Simulation summary

monoclinic Bi5LaO9 (Cm, monoclinic) by r²SCAN + spin-orbit coupling -> undoped Seebeck coefficient with scattering by density of states (900 K) -721 μV/K